According to r2SCAN meta-GGA, Mg3Zn8In (P3m1) has a d_NN(Zn–Zn) of 2.54 angstrom, a Mg–Zn nearest-neighbor distance of 2.98 angstrom and a Zn–In nearest-neighbor distance of 3.04 angstrom.